Simulation summary

1. MnTlKCl4 (P21/m, no. 11): r2SCAN+U+rVV10 energy above hull 59 meV/atom, density 3.60 g/cm³, formation energy with spin-orbit coupling -1.616 eV/atom